Computed values

| crystal | symmetry | case | functional | remark | result |
|---|---|---|---|---|---|
| LaAuTe2 | Pbcm | at 300 K | r2SCAN+rVV10 | - | κ_L along a 0.75 W/m-K; κ_lat (b axis) 1.4 W/m-K; c-axis phonon thermal conductivity k_ph 1.5 W/m-K |
| CaB2C6 | #42 | T = 300 K | r2SCAN | - | lattice thermal conductivity (k_L) 56 W/m-K; lattice thermal conductivity κ_l in the absence of isotopic disorder 63 W/m-K; lattice thermal conductivity at a grain size of 100 nm 40 W/m-K; lattice thermal diffusivity 35 mm²/s; isochoric heat capacity Cv 1.60 MJ/(m³ K); anharmonic phonon linewidth as a percentage of phonon frequency (weighted by heat capacity) 0.94 |
| BiIn2TaO8 | #65 | T = 600 K | r2SCAN | - | lattice thermal conductivity (k_L) 5.4 W/m-K; lattice thermal conductivity κ_l in the absence of isotopic disorder 5.4 W/m-K; lattice thermal conductivity at a grain size of 100 nm 4.3 W/m-K; lattice thermal diffusivity 1.8 mm²/s; isochoric heat capacity Cv 3.01 MJ/(m³ K); anharmonic phonon linewidth as a percentage of phonon frequency (weighted by heat capacity) 5.1 |
| Tm2Cu(SO4)2(TeO3)2 | #2 | T = 300 K | r2SCAN | - | κ_L along a 2.5 W/m-K; κ_lat (b axis) 1.7 W/m-K; c-axis phonon thermal conductivity k_ph 1.8 W/m-K |
| Nb2PtSe2S4 | C2/m | at 600 K | r2SCAN+rVV10 | metallic, and in good metals electrons carry most of the heat; the lattice part leaves out scattering by electrons, so may be too high | κ_L along a 1.2 W/m-K; κ_lat (b axis) 12 W/m-K; c-axis phonon thermal conductivity k_ph 4.9 W/m-K |
| cadmium tin phosphide chalcopyrite | - | T = 600 K | r2SCAN+rVV10 | - | lattice thermal conductivity (k_L) 7.0 W/m-K; lattice thermal conductivity κ_l in the absence of isotopic disorder 7.1 W/m-K; lattice thermal conductivity at a grain size of 100 nm 3.3 W/m-K; lattice thermal diffusivity 4.4 mm²/s; isochoric heat capacity Cv 1.60 MJ/(m³ K); anharmonic phonon linewidth as a percentage of phonon frequency (weighted by heat capacity) 1.3 |
| DyTaO4 | C2/c | at 600 K | r2SCAN | - | κ_L along a 3.6 W/m-K; κ_lat (b axis) 2.5 W/m-K; c-axis phonon thermal conductivity k_ph 3.5 W/m-K |
| SrGaAlSe4 | #125 | T = 300 K | r2SCAN+rVV10 | - | κ_L along a 2.0 W/m-K; κ_lat (b axis) 2.0 W/m-K; c-axis phonon thermal conductivity k_ph 4.5 W/m-K |
| CoFeCrO4 | #74 | T = 300 K | r2SCAN+U | - | κ_L along a 28 W/m-K; κ_lat (b axis) 31 W/m-K; c-axis phonon thermal conductivity k_ph 25 W/m-K |
| Zn2GaV3O8 | #148 | T = 600 K | r2SCAN+U | - | κ_L along a 10 W/m-K; κ_lat (b axis) 10 W/m-K; c-axis phonon thermal conductivity k_ph 11 W/m-K |
| AuAlCr4S8 | #216 | T = 600 K | r2SCAN | - | lattice thermal conductivity (k_L) 1.9 W/m-K; lattice thermal conductivity κ_l in the absence of isotopic disorder 1.9 W/m-K; lattice thermal conductivity at a grain size of 100 nm 1.4 W/m-K; lattice thermal diffusivity 0.85 mm²/s; isochoric heat capacity Cv 2.20 MJ/(m³ K); anharmonic phonon linewidth as a percentage of phonon frequency (weighted by heat capacity) 2.5 |
| Fe3Al2Si4 | #63 | T = 300 K | r2SCAN | - | lattice thermal conductivity (k_L) 8.2 W/m-K; lattice thermal conductivity κ_l in the absence of isotopic disorder 8.3 W/m-K; lattice thermal conductivity at a grain size of 100 nm 6.0 W/m-K; lattice thermal diffusivity 2.9 mm²/s; isochoric heat capacity Cv 2.83 MJ/(m³ K); anharmonic phonon linewidth as a percentage of phonon frequency (weighted by heat capacity) 0.97 |